Y6GaSe5 (C2/m, no. 12) | DFT-r2SCAN | R at λ = 450 nm: 30 % | R at λ = 550 nm: 29 % | R at λ = 633 nm: 32 % | R at λ = 650 nm: 33 %
CrB-type VB (Cmcm, no. 63) | DFT-r2SCAN | R at λ = 450 nm: 47 % | R at λ = 550 nm: 47 % | R at λ = 633 nm: 54 % | R at λ = 650 nm: 55 %
ZrAgZn2 (Cmcm, no. 63) | DFT-r2SCAN | R at λ = 450 nm: 53 % | R at λ = 550 nm: 55 % | R at λ = 633 nm: 55 % | R at λ = 650 nm: 55 %
NbNi5Zn2 (I4/mmm, no. 139) | DFT-r2SCAN | R at λ = 450 nm: 65 % | R at λ = 550 nm: 64 % | R at λ = 633 nm: 67 % | R at λ = 650 nm: 66 %
TiNb3N4 (Pm-3m) | DFT-r2SCAN | R at λ = 450 nm: 80 % | R at λ = 550 nm: 89 % | R at λ = 633 nm: 90 % | R at λ = 650 nm: 90 %
SrIr4SnP2 (P4/mmm, no. 123) | DFT-r2SCAN | R at λ = 450 nm: 45 % | R at λ = 550 nm: 44 % | R at λ = 633 nm: 44 % | R at λ = 650 nm: 45 %
Mo2MnGaN (P4/mmm, no. 123) | DFT-r2SCAN | R at λ = 450 nm: 52 % | R at λ = 550 nm: 54 % | R at λ = 633 nm: 55 % | R at λ = 650 nm: 56 %
YCuAl (P-62m, no. 189) | DFT-r2SCAN | R at λ = 450 nm: 51 % | R at λ = 550 nm: 53 % | R at λ = 633 nm: 54 % | R at λ = 650 nm: 54 %
ZrTi3Fe2 (P4/mmm) | DFT-r2SCAN | R at λ = 450 nm: 52 % | R at λ = 550 nm: 54 % | R at λ = 633 nm: 58 % | R at λ = 650 nm: 58 %
La12ZnAl3 (P4/mmm) | DFT-r2SCAN | R at λ = 450 nm: 70 % | R at λ = 550 nm: 72 % | R at λ = 633 nm: 71 % | R at λ = 650 nm: 70 %
Sc2CoAl3 (P63/mmc, no. 194) | DFT-r2SCAN | R at λ = 450 nm: 52 % | R at λ = 550 nm: 57 % | R at λ = 633 nm: 59 % | R at λ = 650 nm: 58 %
Pd5AuZn4 (P4/mmm, no. 123) | DFT-r2SCAN | R at λ = 450 nm: 50 % | R at λ = 550 nm: 56 % | R at λ = 633 nm: 64 % | R at λ = 650 nm: 65 %
Sb5Se8 (F-43m, no. 216) | r²SCAN+rVV10 | R at λ = 450 nm: 38 % | R at λ = 550 nm: 38 % | R at λ = 633 nm: 36 % | R at λ = 650 nm: 37 %
PtIr5S8 (F-43m, no. 216) | DFT-r2SCAN | R at λ = 450 nm: 40 % | R at λ = 550 nm: 40 % | R at λ = 633 nm: 35 % | R at λ = 650 nm: 34 %
Ca2RhPtZn (Imm2, no. 44) | DFT-r2SCAN | R at λ = 450 nm: 43 % | R at λ = 550 nm: 47 % | R at λ = 633 nm: 49 % | R at λ = 650 nm: 50 %
La2NiCu (Amm2, no. 38) | DFT-r2SCAN | R at λ = 450 nm: 53 % | R at λ = 550 nm: 55 % | R at λ = 633 nm: 59 % | R at λ = 650 nm: 59 %
BaRh2In5 (Immm, no. 71) | DFT-r2SCAN | R at λ = 450 nm: 43 % | R at λ = 550 nm: 59 % | R at λ = 633 nm: 61 % | R at λ = 650 nm: 61 %
Zr2Pt2Zn15 (R-3m, no. 166) | DFT-r2SCAN | R at λ = 450 nm: 43 % | R at λ = 550 nm: 50 % | R at λ = 633 nm: 55 % | R at λ = 650 nm: 57 %
MgNb2Ru3 (P4/mmm, no. 123) | DFT-r2SCAN | R at λ = 450 nm: 59 % | R at λ = 550 nm: 58 % | R at λ = 633 nm: 56 % | R at λ = 650 nm: 56 %
SrCa12Ag6 (Im-3, no. 204) | DFT-r2SCAN | R at λ = 450 nm: 60 % | R at λ = 550 nm: 70 % | R at λ = 633 nm: 75 % | R at λ = 650 nm: 75 %
TiV3Zn2C2 (P3m1, no. 156) | DFT-r2SCAN | R at λ = 450 nm: 50 % | R at λ = 550 nm: 52 % | R at λ = 633 nm: 53 % | R at λ = 650 nm: 53 %
Hf6RuSb2 (P-62m) | DFT-r2SCAN | R at λ = 450 nm: 47 % | R at λ = 550 nm: 51 % | R at λ = 633 nm: 53 % | R at λ = 650 nm: 53 %
FeNiGa (P3m1, no. 156) | DFT-r2SCAN | R at λ = 450 nm: 44 % | R at λ = 550 nm: 49 % | R at λ = 633 nm: 53 % | R at λ = 650 nm: 53 %
Ca4Ag2Au (R-3m) | DFT-r2SCAN | R at λ = 450 nm: 44 % | R at λ = 550 nm: 67 % | R at λ = 633 nm: 75 % | R at λ = 650 nm: 76 %
Pd7AlGe2 (I4/mmm, no. 139) | DFT-r2SCAN | R at λ = 450 nm: 54 % | R at λ = 550 nm: 61 % | R at λ = 633 nm: 63 % | R at λ = 650 nm: 63 %
Fe3Co (I4/mmm, no. 139) | DFT-r2SCAN | R at λ = 450 nm: 51 % | R at λ = 550 nm: 55 % | R at λ = 633 nm: 57 % | R at λ = 650 nm: 57 %
ScNiRuSi2 (I-4m2, no. 119) | DFT-r2SCAN | R at λ = 450 nm: 44 % | R at λ = 550 nm: 45 % | R at λ = 633 nm: 60 % | R at λ = 650 nm: 60 %
Zr6TiBi2 (P-62m, no. 189) | DFT-r2SCAN | R at λ = 450 nm: 48 % | R at λ = 550 nm: 52 % | R at λ = 633 nm: 57 % | R at λ = 650 nm: 58 %
La4Ni2Ru (I-42d, no. 122) | DFT-r2SCAN | R at λ = 450 nm: 59 % | R at λ = 550 nm: 61 % | R at λ = 633 nm: 62 % | R at λ = 650 nm: 61 %
Hf4Rh5Pt (C2/m, no. 12) | DFT-r2SCAN | R at λ = 450 nm: 46 % | R at λ = 550 nm: 51 % | R at λ = 633 nm: 52 % | R at λ = 650 nm: 52 %
Ta2Nb3Au (P4/mmm, no. 123) | DFT-r2SCAN | R at λ = 450 nm: 53 % | R at λ = 550 nm: 54 % | R at λ = 633 nm: 59 % | R at λ = 650 nm: 60 %
Mg6Pd2Ga (Immm) | DFT-r2SCAN | R at λ = 450 nm: 72 % | R at λ = 550 nm: 77 % | R at λ = 633 nm: 80 % | R at λ = 650 nm: 79 %